Computed values

Formula; Space group; Method; Cell volume V (16 atoms) [Å³]
BeCd₂SeTe₃Zn; Cm; SG4; 444.2